crystal; symmetry; case; functional; result
Li2WTcO6; R3, rhombohedral; -; r²SCAN+U; "highest magnetic moment on any atom 1.65 Bohr magnetons; magnetic polarization J 0.00 T; magnetic energy difference ΔE = E_other − EFM (lowest-energy other order) -1 meV per magnetic atom"
Mn3Ni4Ge; P4/mmm; (201) surface; r²SCAN; γ_surf 1.58 J/m2
Ca3Fe2Re2O12; P1; -; r²SCAN+U shifted to the HSE06 gap; "static refractive index n(0) 2.86; high-frequency relative permittivity 8.17; optical constant n at 589 nm 2.11; birefringence Δn at long wavelengths 0.294; optical birefringence at 589 nm 0.470; E_onset (direct absorption, α = 1/μm) 1.09 eV"
Sc3Hf3MnTe2; P-62m, hexagonal; -; r²SCAN; total magnetic moment per atom 0.35 μ_B/atom